Computed values

[r2SCAN+U] rhombohedral TiNiLa2O6 (No. 148): energy above hull = 7 meV/atom, density = 6.59 g/cm³
[DFT-r2SCAN] orthorhombic Au2Pd3Mn3 (No. 65): resistivity times mean free path along worst axis = 26.6 ×10⁻¹⁶ Ω m², spin polarisation of current = 52 %